DFT results

Q: What does r²SCAN+rVV10 give for orthorhombic Cs3FeS3 in Cmce?
A: The relative change in cell parameter a (%) for a relative volume change of 1% is 0.33, the percent change in lattice parameter b per 1% change in volume is 0.45 and the axial strain ε_c (%) at a volume strain of 1% is 0.22.

Task: estimate the DFT (r2SCAN) result for triclinic BaBi6O4(PO4)4 in P-1.
Answer: relative change in cell parameter a (%) for a relative volume change of 1% 0.32, percent change in lattice parameter b per 1% change in volume 0.36 and axial strain ε_c (%) at a volume strain of 1% 0.33

Q: What does DFT (r2SCAN) give for monoclinic CoV2S4 in C2/m?
A: The relative change in cell parameter a (%) for a relative volume change of 1% is 0.43, the percent change in lattice parameter b per 1% change in volume is 0.29 and the axial strain ε_c (%) at a volume strain of 1% is 0.28.

Task: estimate the r²SCAN+U result for brannerite-type CoV2O6.
Answer: relative change in cell parameter a (%) for a relative volume change of 1% 0.21, percent change in lattice parameter b per 1% change in volume -0.02 and axial strain ε_c (%) at a volume strain of 1% 0.44